Na3Li29Cu10Al22 (I-43m, cubic) by r2SCAN meta-GGA => least plasma energy over polarisations 4.47 eV, ratio of the second-greatest to the greatest of the three principal plasma energies 1, share of sunlight that a flat surface absorbs 30 %, transmittance of daylight through a film 10 nm thick 60 %, plasmonic quality −ε1/ε2 at 633 nm 1.41, reflectance at 633 nm 62 %
Heusler Co2FeSi by r2SCAN meta-GGA => least plasma energy over polarisations 6.31 eV, ratio of the second-greatest to the greatest of the three principal plasma energies 1, share of sunlight that a flat surface absorbs 42 %, transmittance of daylight through a film 10 nm thick 12 %, plasmonic quality −ε1/ε2 at 633 nm 0.00, reflectance at 633 nm 51 %
Ti2O2N (Immm, orthorhombic) by r2SCAN meta-GGA => least plasma energy over polarisations 0.75 eV, ratio of the second-greatest to the greatest of the three principal plasma energies 0.29, share of sunlight that a flat surface absorbs 66 %, plasmonic quality −ε1/ε2 at 555 nm 0.00, reflectance at 555 nm 22 %
Li4MgZr15N20 (Pm, monoclinic) by r2SCAN meta-GGA => least plasma energy over polarisations 2.70 eV, ratio of the second-greatest to the greatest of the three principal plasma energies 0.72, share of sunlight that a flat surface absorbs 55 %, transmittance of daylight through a film 10 nm thick 79 %, plasmonic quality −ε1/ε2 at 633 nm 0.00, reflectance at 633 nm 12 %
Y3Se2S (Immm, orthorhombic) by r2SCAN meta-GGA => least plasma energy over polarisations 3.68 eV, ratio of the second-greatest to the greatest of the three principal plasma energies 0.88, share of sunlight that a flat surface absorbs 31 %, transmittance of daylight through a film 10 nm thick 71 %, plasmonic quality −ε1/ε2 at 633 nm 1.91, reflectance at 633 nm 74 %
orthorhombic CaNbO3 by r2SCAN meta-GGA => least plasma energy over polarisations 3.88 eV, ratio of the second-greatest to the greatest of the three principal plasma energies 0.95, share of sunlight that a flat surface absorbs 48 %, transmittance of daylight through a film 10 nm thick 96 %, plasmonic quality −ε1/ε2 at 633 nm 0.96, reflectance at 633 nm 42 %